Simulation summary

Crystal & Space group & Case & Method & Remark & Result & measured \\
\hline
tetragonal Mg$_4$Ga$_5$Sn & #123 & - & DFT (r2SCAN) & - & reflectance (450 nm) 85 %; reflectance (550 nm) 85 %; reflectance (633 nm) 83 %; reflectance (650 nm) 84 % & - \\
C10H14MnN4O8 & P-1 & - & r²SCAN+rVV10 & - & effective density of valence states at 300 K 8.4e+20 per cm³; distance to the next valence band of its spin 0.15 eV; distance to the valence top of the other spin 2.55 eV & - \\
BaMgAg2Zn & Imm2 & - & DFT (r2SCAN) & - & plasma frequency 4.66 eV; rms Fermi velocity 7.14 ×10⁵ m/s; resistivity times mean free path 16.7 ×10⁻¹⁶ Ω m²; lowest plasma frequency 4.42 eV; highest plasma frequency 4.81 eV; resistivity times mean free path along best axis 15.2 ×10⁻¹⁶ Ω m² & - \\
LiRaYS3 & Cmcm & - & DFT (r2SCAN) & - & rms displacement along one axis at 298 K (Li) 0.114 Å; rms displacement along one axis at 298 K (Ra) 0.108 Å; rms displacement along one axis at 298 K (Y) 0.085 Å; rms displacement along one axis at 298 K (S) 0.093 Å & - \\
monoclinic perovskite bismuth manganite & #15 & at 600 kelvin & r²SCAN+U & - & lattice thermal conductivity within one 100 nm grain (a) 1.6 W/(m K); lattice thermal conductivity within one 100 nm grain (b) 1.3 W/(m K); lattice thermal conductivity within one 100 nm grain (c) 1.4 W/(m K) & - \\
tetragonal Ti$_2$NiIr$_2$CuAl$_2$ & #115 & - & DFT (r2SCAN) & - & field gradient Vzz (Ti) -0.18 ×10²¹ V/m²; field gradient's asymmetry (Ti) 0.68; quadrupole coupling size (Ti) 1.05 MHz; highest NQR line (Ti) 0.213 MHz; field gradient Vzz (Ni) -0.10 ×10²¹ V/m²; field gradient's asymmetry (Ni) 0.86 & - \\
orthorhombic TaVMo$_2$B$_4$ & #38 & - & DFT (r2SCAN) & - & permittivity at 633 nm (ε1) -0.65; permittivity at 633 nm (ε2) 20 & - \\
wurtzite gallium nitride & #186 & C–Si complex (CN–SiGa) & DFT (r2SCAN) & - & binding energy (positive if they attract) (C_N(0) + Si_Ga(+1) → C_N–Si_Ga(+1)) 0.21 eV; binding energy (positive if they attract) (C_N(-1) + Si_Ga(+1) → C_N–Si_Ga(0)) 0.74 eV & - \\
hexagonal NaScSe$_2$ & #194 & - & hybrid DFT (HSE06) & - & calculated band gap 2.1 eV & - \\
rhombohedral HfNi$_3$ & #166 & - & r²SCAN with spin–orbit coupling & The undoped crystal's own electrons and holes change the coefficient by 10 μV/K or more up to 10²¹ per cm³ at 300 K, up to 10²¹ at 600 K and up to 10²¹ at 900 K, and the second set's often at heavier doping and lower temperature too. Those values, of which some even have their sign reversed, hang on the overlap, and on giving electrons and holes the same relaxation time. HSE06 gives these bands no gap & undoped carriers of each sign (300 K) 9.7e+20 per cm³; undoped carriers of each sign (600 K) 1.1e+21 per cm³; undoped carriers of each sign (900 K) 1.2e+21 per cm³ & - \\
RbSc3F10 & Pmma & - & DFT (r2SCAN) & - & energy above hull 2 meV/atom; cohesive energy 5.66 eV/atom; density 3.43 g/cm³ & - \\
monoclinic indium(III) chloride & #12 & - & r²SCAN+rVV10 shifted to the HSE06 gap & - & refractive index at 589 nm (nearly perpendicular to the ab plane) 1.84; refractive index at 589 nm (at 3° from a) 1.87; refractive index at 589 nm (along b) 1.87 & - \\
monoclinic Li$_2$Ca$_2$IrO$_6$ & #12 & - & hybrid DFT (HSE06) & - & calculated least direct gap 2.35 eV & - \\
hexagonal Li$_2$TaVS$_4$ & #187 & - & DFT (r2SCAN) & - & states at the Fermi level per eV per atom of its element (Ta 5d) 0.15; states at the Fermi level per eV per atom of its element (V 3d) 0.38; states at the Fermi level per eV per atom of its element (S 3p) 0.033 & - \\
rutile titanium dioxide & #136 & - & r²SCAN+D3 & - & bulk modulus 240 GPa & bulk modulus 213.6 GPa (rutile, single crystal, 298 K, isothermal, ultrasonic) \\
monoclinic Li$_2$Al$_2$Te$_3$Se & #5 & - & r²SCAN+rVV10 shifted to the HSE06 gap & - & refractive index at 589 nm (along b) 2.49; refractive index at 589 nm (at 26° from c) 2.49; refractive index at 589 nm (at 54° from a) 2.53 & - \\
trigonal Mg$_2$SeS & #156 & - & DFT (r2SCAN) & - & largest shear thickness coupling k2 7.9 %; largest clamped film e31f 0.47 C/m²; largest harvesting figure 3.4 GPa & - \\
YOF & - & Si migration by the vacancy mechanism, rhombohedral, on Y's site, paired with a vacancy of Y, charge -2 & RPA+ on HSE06's orbitals & this method missed its lab check & migration barrier (within the (0 0 1) plane) 3.12 eV & - \\
FeCo5Li2 & I4/mmm & -1.6% uniaxial strain along [100] & PBEsol+DMFT & - & largest lasting moment of a d shell in the paramagnet 1.977 μB; largest instantaneous moment of a d shell 2.426 μB & - \\
monoclinic Sc$_2$Si$_2$O$_7$(110) deposited on tetragonal AgAlS$_2$(101) & - & - & r²SCAN+rVV10 & - & work of separation 0.855 J/m²; shortest distance across 1.75 Å; interface dipole -1.08 eV & - \\
cubic Al$_3$BN$_4$ & #215 & - & SOGGA & without LO-TO splitting & top optical phonon 759 cm⁻¹ & - \\
monoclinic C$_{16}$H$_6$S$_6$ & #15 & - & optB86b-vdW & - & calculated smallest direct gap 1.710 eV & - \\
tetragonal CoPtH & #123 & - & DFT (r2SCAN) & - & net moment 0.0 μB per atom & - \\
orthorhombic LaTcO$_5$ & #63 & - & DFT (r2SCAN) & - & volume 17 Å³ per atom & - \\